Formula  Space group  Functional  Bulk modulus [GPa]
YNi12B6  R-3m  r2SCAN  214